First-principles data

Q: What does r2SCAN meta-GGA give for La2NiRh3Sn4 [P-4m2]?
A: The E_above_hull is 35 meV/atom, the cohesive energy is 4.92 eV atom⁻¹, the N(E_F) is 0.69 per eV per atom, the bare Sommerfeld coefficient is 16.2 mJ/(mol K²), the calculated density is 8.59 g cm⁻³ and the DFT+SOC formation energy is -0.727 eV atom⁻¹.

Task: estimate the r2SCAN meta-GGA result for V₅PdPt₄ [P4/mmm, No. 123].
Answer: E_above_hull 52 meV/atom, cohesive energy 5.57 eV atom⁻¹, N(E_F) 0.74 per eV per atom, bare Sommerfeld coefficient 17.5 mJ/(mol K²), calculated density 13.34 g cm⁻³ and DFT+SOC formation energy -0.550 eV atom⁻¹

Task: estimate the r2SCAN meta-GGA result for LaMg₂Ga₂ [P4/mmm, No. 123].
Answer: E_above_hull 37 meV/atom, cohesive energy 3.09 eV atom⁻¹, N(E_F) 0.49 per eV per atom, bare Sommerfeld coefficient 5.80 mJ/(mol K²) and calculated density 4.71 g cm⁻³

Task: estimate the r2SCAN meta-GGA result for Nb₂IrPd₂ [Immm, No. 71].
Answer: E_above_hull 39 meV/atom, cohesive energy 6.10 eV atom⁻¹, N(E_F) 0.81 per eV per atom, bare Sommerfeld coefficient 9.60 mJ/(mol K²), calculated density 12.49 g cm⁻³ and DFT+SOC formation energy -0.459 eV atom⁻¹

Q: What does r2SCAN meta-GGA give for Cr2AlC [R-3m]?
A: The E_above_hull is 55 meV/atom, the cohesive energy is 4.62 eV atom⁻¹, the N(E_F) is 0.33 per eV per atom, the bare Sommerfeld coefficient is 3.12 mJ/(mol K²) and the calculated density is 5.00 g cm⁻³.
In experiments on Cr2AlC (Cr2AlC type, P63/mmc), the Sommerfeld coefficient is 17.148 mJ/(mol K²) (specific heat). In experiments on Cr2AlC (P63/mmc), the density is 5.24 g/cm³ (theoretical density from lattice parameters).

Q: What does r2SCAN meta-GGA give for Pd₃TlH [Pm3̄m, No. 221]?
A: The E_above_hull is 0.0 meV/atom, the cohesive energy is 3.63 eV atom⁻¹, the N(E_F) is 0.08 per eV per atom, the bare Sommerfeld coefficient is 0.95 mJ/(mol K²), the calculated density is 12.72 g cm⁻³ and the DFT+SOC formation energy is -0.283 eV atom⁻¹.

Task: estimate the r2SCAN meta-GGA result for Zr2In3 [Fdd2].
Answer: E_above_hull 34 meV/atom, cohesive energy 4.10 eV atom⁻¹, N(E_F) 0.43 per eV per atom, bare Sommerfeld coefficient 5.00 mJ/(mol K²) and calculated density 7.86 g cm⁻³

Task: estimate the r2SCAN meta-GGA result for La2ON [P-3m1].
Answer: E_above_hull 91 meV/atom, cohesive energy 6.16 eV atom⁻¹, N(E_F) 0.44 per eV per atom, bare Sommerfeld coefficient 4.16 mJ/(mol K²) and calculated density 7.26 g cm⁻³

Task: estimate the r2SCAN meta-GGA result for Pr2Ir2O7 [Fd-3m].
Answer: E_above_hull 13 meV/atom, N(E_F) 0.36 per eV per atom, bare Sommerfeld coefficient 9.2 mJ/(mol K²), calculated density 9.07 g cm⁻³ and total magnetization excluding 4f moments 0.00 μB per formula unit

Task: estimate the r2SCAN meta-GGA result for Sr₆NiAg [P3̄1c, No. 163].
Answer: E_above_hull 46 meV/atom, cohesive energy 2.32 eV atom⁻¹, N(E_F) 0.61 per eV per atom, bare Sommerfeld coefficient 11.52 mJ/(mol K²) and calculated density 3.24 g cm⁻³

Task: estimate the r²SCAN+U result for Ba₂FeHfO₆ [Fm3̄m, No. 225].
Answer: E_above_hull 55 meV/atom, N(E_F) 0.14 per eV per atom, bare Sommerfeld coefficient 3.3 mJ/(mol K²), calculated density 7.47 g cm⁻³ and DFT+SOC formation energy -2.919 eV atom⁻¹

Q: What does r2SCAN meta-GGA give for MgPd₆Pt [P4/mmm, No. 123]?
A: The E_above_hull is 41 meV/atom, the cohesive energy is 4.25 eV atom⁻¹, the N(E_F) is 1.29 per eV per atom, the bare Sommerfeld coefficient is 24.32 mJ/(mol K²), the calculated density is 11.81 g cm⁻³ and the DFT+SOC formation energy is -0.252 eV atom⁻¹.

Q: What does r2SCAN meta-GGA give for Ca3YIn12 [P4/mmm]?
A: The E_above_hull is 25 meV/atom, the cohesive energy is 2.89 eV atom⁻¹, the N(E_F) is 0.41 per eV per atom, the bare Sommerfeld coefficient is 15.5 mJ/(mol K²) and the calculated density is 6.50 g cm⁻³.

Q: What does r²SCAN+rVV10 give for Co3PtTe8 [C2/m]?
A: The E_above_hull is 19 meV/atom, the cohesive energy is 3.66 eV atom⁻¹, the N(E_F) is 0.40 per eV per atom, the bare Sommerfeld coefficient is 11.3 mJ/(mol K²), the calculated density is 8.32 g cm⁻³ and the DFT+SOC formation energy is -0.233 eV atom⁻¹.

Q: What does r2SCAN meta-GGA give for VMn2As [Fm-3m]?
A: The E_above_hull is 273 meV/atom, the cohesive energy is 3.61 eV atom⁻¹, the N(E_F) is 0.89 per eV per atom, the bare Sommerfeld coefficient is 8.40 mJ/(mol K²) and the calculated density is 6.86 g cm⁻³.

Task: estimate the r2SCAN meta-GGA result for Y₂Ni₃RuAs₄ [P4̄m2, No. 115].
Answer: E_above_hull 82 meV/atom, cohesive energy 4.81 eV atom⁻¹, N(E_F) 0.24 per eV per atom, bare Sommerfeld coefficient 5.6 mJ/(mol K²) and calculated density 7.71 g cm⁻³

Q: What does r²SCAN+rVV10 give for BaCu₂BiSb [P4/nmm, No. 129]?
A: The E_above_hull is 23 meV/atom, the cohesive energy is 3.67 eV atom⁻¹, the N(E_F) is 0.31 per eV per atom, the bare Sommerfeld coefficient is 3.70 mJ/(mol K²), the calculated density is 8.18 g cm⁻³ and the DFT+SOC formation energy is -0.486 eV atom⁻¹.

Q: What does r²SCAN+rVV10 give for Y₅PTe₄ [I4/mmm, No. 139]?
A: The E_above_hull is 47 meV/atom, the cohesive energy is 5.16 eV atom⁻¹, the N(E_F) is 0.40 per eV per atom, the bare Sommerfeld coefficient is 9.5 mJ/(mol K²), the calculated density is 5.91 g cm⁻³ and the DFT+SOC formation energy is -1.630 eV atom⁻¹.

Task: estimate the r2SCAN meta-GGA result for Ti5CrRu6 [Immm].
Answer: E_above_hull 26 meV/atom, cohesive energy 6.06 eV atom⁻¹, N(E_F) 0.35 per eV per atom, bare Sommerfeld coefficient 9.8 mJ/(mol K²) and calculated density 8.72 g cm⁻³

Task: estimate the r²SCAN+U result for Sr₂CoO₄ [C2/m, No. 12].
Answer: E_above_hull 6 meV/atom, N(E_F) 0.05 per eV per atom, bare Sommerfeld coefficient 0.77 mJ/(mol K²) and calculated density 5.39 g cm⁻³

Q: What does r2SCAN meta-GGA give for CoNi₂InC [P4/mmm, No. 123]?
A: The E_above_hull is 98 meV/atom, the cohesive energy is 4.81 eV atom⁻¹, the N(E_F) is 0.43 per eV per atom, the bare Sommerfeld coefficient is 5.10 mJ/(mol K²) and the calculated density is 8.91 g cm⁻³.

Task: estimate the r2SCAN meta-GGA result for Y₇Ni₂Te₂ [Imm2, No. 44].
Answer: E_above_hull 0.0 meV/atom, cohesive energy 4.62 eV atom⁻¹, N(E_F) 0.67 per eV per atom, bare Sommerfeld coefficient 17.4 mJ/(mol K²), calculated density 5.63 g cm⁻³ and DFT+SOC formation energy -0.733 eV atom⁻¹

Task: estimate the r2SCAN meta-GGA result for Ca2La2Zn3 [R-3m].
Answer: E_above_hull 69 meV/atom, cohesive energy 2.56 eV atom⁻¹, N(E_F) 0.56 per eV per atom, bare Sommerfeld coefficient 9.17 mJ/(mol K²) and calculated density 4.59 g cm⁻³

Q: What does r2SCAN meta-GGA give for Y₈GeSi₃Se₄ [R3̄m, No. 166]?
A: The E_above_hull is 25 meV/atom, the cohesive energy is 5.35 eV atom⁻¹, the N(E_F) is 0.14 per eV per atom, the bare Sommerfeld coefficient is 5.3 mJ/(mol K²) and the calculated density is 4.92 g cm⁻³.

Q: What does r2SCAN meta-GGA give for Ba₂AgAu [Pmc2₁, No. 26]?
A: The E_above_hull is 0.0 meV/atom, the cohesive energy is 3.12 eV atom⁻¹, the N(E_F) is 0.63 per eV per atom, the bare Sommerfeld coefficient is 5.96 mJ/(mol K²), the calculated density is 6.93 g cm⁻³ and the DFT+SOC formation energy is -0.526 eV atom⁻¹.

Task: estimate the r2SCAN meta-GGA result for Mg2Cu2Ge [C2/c].
Answer: E_above_hull 95 meV/atom, cohesive energy 3.16 eV atom⁻¹, N(E_F) 0.25 per eV per atom, bare Sommerfeld coefficient 2.90 mJ/(mol K²) and calculated density 5.19 g cm⁻³

Task: estimate the r2SCAN meta-GGA result for Ti₃VIr₂ [Pmmm, No. 47].
Answer: E_above_hull 101 meV/atom, cohesive energy 6.19 eV atom⁻¹, N(E_F) 0.63 per eV per atom, bare Sommerfeld coefficient 8.94 mJ/(mol K²), calculated density 10.72 g cm⁻³ and DFT+SOC formation energy -0.694 eV atom⁻¹

Task: estimate the r2SCAN meta-GGA result for MgPd₇As₂ [I4/mmm, No. 139].
Answer: E_above_hull 13 meV/atom, cohesive energy 4.08 eV atom⁻¹, N(E_F) 0.30 per eV per atom, bare Sommerfeld coefficient 7.2 mJ/(mol K²) and calculated density 9.49 g cm⁻³

Task: estimate the r2SCAN meta-GGA result for FeCo₃Al₂ [P4/mmm, No. 123].
Answer: E_above_hull 22 meV/atom, cohesive energy 4.76 eV atom⁻¹, N(E_F) 0.22 per eV per atom, bare Sommerfeld coefficient 3.06 mJ/(mol K²) and calculated density 6.95 g cm⁻³

Q: What does r2SCAN meta-GGA give for SrPtGa₂Ge [Imm2, No. 44]?
A: The E_above_hull is 81 meV/atom, the cohesive energy is 4.05 eV atom⁻¹, the N(E_F) is 0.33 per eV per atom, the bare Sommerfeld coefficient is 3.95 mJ/(mol K²), the calculated density is 8.22 g cm⁻³ and the DFT+SOC formation energy is -0.631 eV atom⁻¹.

Q: What does r2SCAN meta-GGA give for Co₃NiSi₈ [Pm3̄m, No. 221]?
A: The E_above_hull is 0.0 meV/atom, the cohesive energy is 5.10 eV atom⁻¹, the N(E_F) is 0.26 per eV per atom, the bare Sommerfeld coefficient is 7.4 mJ/(mol K²) and the calculated density is 5.06 g cm⁻³.

Q: What does r2SCAN meta-GGA give for Sr₂MgNiIn₆ [P3̄m1, No. 164]?
A: The E_above_hull is 83 meV/atom, the cohesive energy is 2.81 eV atom⁻¹, the N(E_F) is 0.45 per eV per atom, the bare Sommerfeld coefficient is 10.6 mJ/(mol K²) and the calculated density is 5.97 g cm⁻³.